[r2SCAN meta-GGA] Ta7B2 (#59): density = 15.83 g/cm3, decomposition energy (negative if stable) = 26 meV atom⁻¹, cohesive energy of the solid = 7.95 eV per atom, density of states at the Fermi energy = 0.74 per eV per atom
[HSE06 hybrid DFT] Co2(OH)3Cl (100) surface (#12), outermost layer O2H2, subsurface 2 Co, from the bulk band edges: surface ionisation energy = 6.3 eV
[r²SCAN+U] Mn2Sn(PO4)3 (#167): Mn magnetic moment = 3.78 μB
[r²SCAN+U+rVV10] RbKCoBr4 (P21/m): average volume of rubidium atoms by Bader partitioning = 29.1 Å³, average volume of potassium atoms by Bader partitioning = 21.8 Å³, average volume of cobalt atoms by Bader partitioning = 13.7 Å³, average volume of bromine atoms by Bader partitioning = 41.6 Å³
[r2SCAN meta-GGA] Ba3MgIrO6 (#167): total magnetic moment per atom = 0.1 μB/atom
[HISS] Ti4CN3 (#47): average DOS within approximately ±0.2 eV of the Fermi level = 0.293 states/eV per atom
[SOGGA11] CuSn2As3 (#9): E_form = 0.0 eV per atom
[r2SCAN meta-GGA] Mg8RhIn2 (#71): compression modulus = 49 GPa
[HSE06 hybrid DFT] K2TeS3 (#62): calculated direct band gap = 3.25 eV, calculated SOC-corrected band gap = 3.03 eV
[r2SCAN meta-GGA] SrCa2Ti2O7 (#139): electron Fröhlich coupling constant = 2.60, electron polaron binding energy E_p = 200 meV, effective mass of the electron polaron = 1.6 m₀, hole polaron coupling constant (Froehlich alpha) = 3.39, hole-polaron binding energy E_b = 269 meV, hole polaron effective mass = 3.4 m₀
[r²SCAN with spin–orbit coupling] CuSnIrS4 (#74), negative charge carriers (e⁻) (remark: The undoped crystal's own electrons and holes change the coefficient by 10 μV/K or more up to 10¹⁸ per cm³ at 900 K, and the second set's often at heavier doping and lower temperature too. Those values hang on the gap, and on giving electrons and holes the same relaxation time. r2SCAN usually makes a gap too narrow. HSE06 gives these bands a gap of 1.54 eV): thermopower at 900 K for a doping level of 1e+18 cm⁻³ = -508 μV/K, thermopower at 900 K for a doping level of 1e+19 cm⁻³ = -384 μV/K, thermopower at 900 K for a doping level of 1e+20 cm⁻³ = -212 μV/K, thermopower at 900 K for a doping level of 1e+21 cm⁻³ = -112 μV/K
[r2SCAN meta-GGA] Ba2SnSb2 (Immm): density = 5.817 g/cm3, mean nearest-neighbour distance = 3.289 angstrom, lattice constant a = 4.855 angstrom, unit-cell parameter b = 7.282 angstrom, c = 10.29 angstrom, average nearest-neighbor distance at the 9-coordinate Sb site = 3.465 angstrom
[r2SCAN meta-GGA] CaEu(OH)2Br2 (P3m1): E_hull = 3 meV atom⁻¹, cohesive energy of the solid = 4.32 eV per atom, density = 4.35 g/cm3
[r²SCAN+rVV10] HfSSe on HfSe2: interfacial binding energy (E_b) = 13.9 meV/Å^2, interlayer distance = 3.45 angstrom, interface dipole = 0.00134 eV
[r²SCAN+rVV10] Na3Y2TiTe6 (C2/m): 4d orbital population per Y atom (occupied states) = 1.9, 3d orbital population per Ti atom (occupied states) = 2.6, centroid of the occupied Ti 3d PDOS (E_VBM = 0) = -1.65 eV, 5s orbital population per Te atom (occupied states) = 1.8, centroid of the occupied Te 5s PDOS (E_VBM = 0) = -10.76 eV, 5p orbital population per Te atom (occupied states) = 4.8
[r²SCAN+U shifted to the HSE06 gap] CoVO4 (#63): refractive index in the long-wavelength limit = 2.34, optical dielectric constant = 5.46, index of refraction n for 589 nm light = 2.44, Δn (long-wavelength limit) = 0.116, optical anisotropy Δn (589 nm) = 0.116, Abbe number = 17
[r2SCAN meta-GGA] Ti6Co16Si7 (Fm-3m): stiffness coefficient c11 = 375 GPa, stiffness coefficient c12 = 113 GPa, stiffness coefficient c44 = 117 GPa
[PET-OMAD-S (machine-learned potential)] GaSbO4 (#13): compression modulus = 190 GPa
[r2SCAN meta-GGA] K3Ca2RuO6 (#12), T = 300 K: cubic force at classical thermal amplitudes (% of harmonic) = 18, 4ph percentage of the scattering rate of heat-carrying modes = 9, coherences' conductivity κ_C as a percentage of total lattice thermal conductivity = 5
[r²SCAN+U+rVV10] NiPtCl6 (#163): total magnetic moment per atom = 0.0 μB/atom
[r²SCAN+U shifted to the HSE06 gap] Ce3BiO4Cl4 (#25): refractive index n along [100] at λ = 589 nm = 2.05, b-axis refractive index at 589 nm = 2.05, refractive index n_c at 589 nm = 2.00
[r²SCAN+rVV10] Rb2CuMgCl5 (Cmc21): average volume per atom = 26 Å³/atom
[r2SCAN meta-GGA] ScGa2Al3 (#15): interband part of Im ε(ω) at a photon energy of 0.5 eV = 100, interband part of Im ε(ω) at a photon energy of 0.75 eV = 72, interband part of Im ε(ω) at a photon energy of 1 eV = 57, interband part of Im ε(ω) at a photon energy of 1.25 eV = 52, interband part of Im ε(ω) at a photon energy of 1.5 eV = 45, interband part of Im ε(ω) at a photon energy of 2 eV = 37
[r²SCAN+rVV10] Tl4Er3ScS8 (R-3m): 6s orbital population per Tl atom (occupied states) = 1.9, centroid of the occupied Tl 6s PDOS (E_VBM = 0) = -4.74 eV, 6p orbital population per Tl atom (occupied states) = 0.9, 5d orbital population per Er atom (occupied states) = 1.8, 3d orbital population per Sc atom (occupied states) = 1.6, 3p orbital population per S atom (occupied states) = 4.7